Computed values

We ran r2SCAN with spin–orbit coupling on the lithium manganese hafnium selenide Li2MnHf2Se6 in C2/m, No. 12 and found that its MAE density is 0.012 MJ/m³ and its E_MAE is 0.018 meV per magnetic atom.